DFT results

r2SCAN+rVV10 predicts that Na2Sr3YCuZn4Si5 (space group R3m) has a total magnetic moment per atom of 0.00 μB/atom. r²SCAN predicts that monoclinic V2Cr2Tl3RbCl12 (space group Pm) (remark: the magnetic order is undecided) has a total magnetic moment per atom of 0.00 μB/atom. HSE gives rhombohedral PuB2C (space group R-3m) a total magnetic moment per atom of 1.18 μB/atom. r²SCAN gives rhombohedral FeCr3Hf2 (space group R-3m) a total magnetic moment per atom of 0.28 μB/atom.